First-principles data

BaPoTeO$_6$ (P312)
functional: r²SCAN + spin-orbit coupling
spin splitting ΔE$_{VB}$: 4 meV
SOC-induced conduction-band spin splitting: 42 meV
CB spin-splitting coefficient α: 0.35 eV Å

TlHCO2 (Pnna)
functional: r²SCAN + spin-orbit coupling
spin splitting ΔE$_{VB}$: 0.00 meV
valence-band spin-splitting coefficient α: 0.00 eV Å
SOC-induced conduction-band spin splitting: 0.00 meV
CB spin-splitting coefficient α: 0.00 eV Å

TlTi2(PO4)3 (R-3c)
functional: r²SCAN + spin-orbit coupling
spin splitting ΔE$_{VB}$: 0.00 meV
valence-band spin-splitting coefficient α: 0.00 eV Å
SOC-induced conduction-band spin splitting: 0.00 meV
CB spin-splitting coefficient α: 0.00 eV Å

Y$_3$AlSe$_6$ (Cmc2$_1$)
functional: r²SCAN + spin-orbit coupling
spin splitting ΔE$_{VB}$: 0.00 meV
valence-band spin-splitting coefficient α: 0.07 eV Å
SOC-induced conduction-band spin splitting: 0.00 meV

ordered Mg$_{0.75}$Cd$_{0.25}$Te (P-4m2)
functional: r²SCAN + spin-orbit coupling
spin splitting ΔE$_{VB}$: 0.00 meV
SOC-induced conduction-band spin splitting: 1 meV
CB spin-splitting coefficient α: 0.08 eV Å

KVO2(IO3)2·H2O (P212121)
functional: r²SCAN + spin-orbit coupling
spin splitting ΔE$_{VB}$: 5 meV
valence-band spin-splitting coefficient α: 0.08 eV Å
SOC-induced conduction-band spin splitting: 9 meV

C12H9MnO3S (P21/m)
functional: r²SCAN + spin-orbit coupling
spin splitting ΔE$_{VB}$: 0.00 meV
valence-band spin-splitting coefficient α: 0.00 eV Å
SOC-induced conduction-band spin splitting: 0.00 meV
CB spin-splitting coefficient α: 0.00 eV Å

CsKIn2Cl4 (P2/m)
functional: r²SCAN + spin-orbit coupling
spin splitting ΔE$_{VB}$: 0.00 meV
valence-band spin-splitting coefficient α: 0.00 eV Å
SOC-induced conduction-band spin splitting: 0.00 meV
CB spin-splitting coefficient α: 0.00 eV Å

MgO (Ibam)
functional: r²SCAN + spin-orbit coupling
spin splitting ΔE$_{VB}$: 0.00 meV
valence-band spin-splitting coefficient α: 0.00 eV Å
SOC-induced conduction-band spin splitting: 0.00 meV
CB spin-splitting coefficient α: 0.00 eV Å

SrPb$_3$F$_8$ (I4/mmm)
functional: r²SCAN + spin-orbit coupling
spin splitting ΔE$_{VB}$: 0.00 meV
valence-band spin-splitting coefficient α: 0.00 eV Å
SOC-induced conduction-band spin splitting: 0.00 meV
CB spin-splitting coefficient α: 0.00 eV Å

GaSbO$_3$ (Cc)
functional: r²SCAN + spin-orbit coupling
spin splitting ΔE$_{VB}$: 10 meV
SOC-induced conduction-band spin splitting: 9 meV
CB spin-splitting coefficient α: 0.18 eV Å

LiAl$_5$Se$_8$ (P-42m)
functional: r²SCAN + spin-orbit coupling
spin splitting ΔE$_{VB}$: 0.00 meV
SOC-induced conduction-band spin splitting: 0.00 meV

C$_6$H$_{14}$N$_2$O$_{10}$ (P-1)
functional: r²SCAN + spin-orbit coupling
spin splitting ΔE$_{VB}$: 0.00 meV
valence-band spin-splitting coefficient α: 0.00 eV Å
SOC-induced conduction-band spin splitting: 0.00 meV
CB spin-splitting coefficient α: 0.00 eV Å

Nb$_2$Te$_4$O$_{13}$ (P-1)
functional: r²SCAN + spin-orbit coupling
spin splitting ΔE$_{VB}$: 0.00 meV
valence-band spin-splitting coefficient α: 0.00 eV Å
SOC-induced conduction-band spin splitting: 0.00 meV
CB spin-splitting coefficient α: 0.00 eV Å

yttrium chloride (C2/m)
functional: r²SCAN + spin-orbit coupling
spin splitting ΔE$_{VB}$: 0.00 meV
valence-band spin-splitting coefficient α: 0.00 eV Å
SOC-induced conduction-band spin splitting: 0.00 meV
CB spin-splitting coefficient α: 0.00 eV Å

LiNbO3-type ZnGeO3 (R3c)
functional: r²SCAN + spin-orbit coupling
spin splitting ΔE$_{VB}$: 0.00 meV
SOC-induced conduction-band spin splitting: 0.00 meV

KBeScTe$_3$ (Cmcm)
functional: r²SCAN + spin-orbit coupling
spin splitting ΔE$_{VB}$: 0.00 meV
valence-band spin-splitting coefficient α: 0.00 eV Å
SOC-induced conduction-band spin splitting: 0.00 meV
CB spin-splitting coefficient α: 0.00 eV Å

Na$_2$BeGeO$_4$ (P2$_1$/c)
functional: r²SCAN + spin-orbit coupling
spin splitting ΔE$_{VB}$: 0.00 meV
valence-band spin-splitting coefficient α: 0.00 eV Å
SOC-induced conduction-band spin splitting: 0.00 meV
CB spin-splitting coefficient α: 0.00 eV Å

Rb$_2$KNaBr$_4$ (P2/m)
functional: r²SCAN + spin-orbit coupling
spin splitting ΔE$_{VB}$: 0.00 meV
valence-band spin-splitting coefficient α: 0.00 eV Å
SOC-induced conduction-band spin splitting: 0.00 meV
CB spin-splitting coefficient α: 0.00 eV Å

La$_2$NICl$_2$ (C2/m)
functional: r²SCAN + spin-orbit coupling
spin splitting ΔE$_{VB}$: 0.00 meV
valence-band spin-splitting coefficient α: 0.00 eV Å
SOC-induced conduction-band spin splitting: 0.00 meV
CB spin-splitting coefficient α: 0.00 eV Å

K$_2$PbZr$_3$O$_8$ (R3m)
functional: r²SCAN + spin-orbit coupling
spin splitting ΔE$_{VB}$: 2 meV
SOC-induced conduction-band spin splitting: 0.00 meV

Ba2CuO2F (R-3m)
functional: r²SCAN + spin-orbit coupling
spin splitting ΔE$_{VB}$: 0.00 meV
valence-band spin-splitting coefficient α: 0.00 eV Å
SOC-induced conduction-band spin splitting: 0.00 meV
CB spin-splitting coefficient α: 0.00 eV Å

thallium metaphosphate (P-42$_1$c)
functional: r²SCAN + spin-orbit coupling
spin splitting ΔE$_{VB}$: 0.00 meV
SOC-induced conduction-band spin splitting: 52 meV

Tl3BSe3 (P21/m)
functional: r²SCAN + spin-orbit coupling
spin splitting ΔE$_{VB}$: 0.00 meV
valence-band spin-splitting coefficient α: 0.00 eV Å
SOC-induced conduction-band spin splitting: 0.00 meV
CB spin-splitting coefficient α: 0.00 eV Å

AgSbP$_2$S$_6$ (P-1)
functional: r²SCAN + spin-orbit coupling
spin splitting ΔE$_{VB}$: 0.00 meV
valence-band spin-splitting coefficient α: 0.00 eV Å
SOC-induced conduction-band spin splitting: 0.00 meV
CB spin-splitting coefficient α: 0.00 eV Å

LaMg2ZnP3 (P63/mmc)
functional: r²SCAN + spin-orbit coupling
spin splitting ΔE$_{VB}$: 0.00 meV
valence-band spin-splitting coefficient α: 0.00 eV Å
SOC-induced conduction-band spin splitting: 0.00 meV
CB spin-splitting coefficient α: 0.00 eV Å

cesium tetrabromocadmate (Pnma)
functional: r²SCAN + spin-orbit coupling
spin splitting ΔE$_{VB}$: 0.00 meV
valence-band spin-splitting coefficient α: 0.00 eV Å
SOC-induced conduction-band spin splitting: 0.00 meV
CB spin-splitting coefficient α: 0.00 eV Å

C$_{14}$H$_{14}$O$_3$ (P-1)
functional: r²SCAN + spin-orbit coupling
spin splitting ΔE$_{VB}$: 0.00 meV
valence-band spin-splitting coefficient α: 0.00 eV Å
SOC-induced conduction-band spin splitting: 0.00 meV
CB spin-splitting coefficient α: 0.00 eV Å

PbTa$_2$V$_2$O$_{11}$ (R-3m)
functional: r²SCAN + spin-orbit coupling
spin splitting ΔE$_{VB}$: 0.00 meV
valence-band spin-splitting coefficient α: 0.00 eV Å
SOC-induced conduction-band spin splitting: 0.00 meV
CB spin-splitting coefficient α: 0.00 eV Å

Yb3P6O6N8 (P-3)
functional: r²SCAN + spin-orbit coupling
spin splitting ΔE$_{VB}$: 0.00 meV
valence-band spin-splitting coefficient α: 0.00 eV Å
SOC-induced conduction-band spin splitting: 0.00 meV
CB spin-splitting coefficient α: 0.00 eV Å

Ba$_3$PbF$_8$ (I4/mmm)
functional: r²SCAN + spin-orbit coupling
spin splitting ΔE$_{VB}$: 0.00 meV
valence-band spin-splitting coefficient α: 0.00 eV Å
SOC-induced conduction-band spin splitting: 0.00 meV
CB spin-splitting coefficient α: 0.00 eV Å

Pb3Zn3WO6(PO4)2 (P321)
functional: r²SCAN + spin-orbit coupling
spin splitting ΔE$_{VB}$: 35 meV
SOC-induced conduction-band spin splitting: 60 meV
CB spin-splitting coefficient α: 0.30 eV Å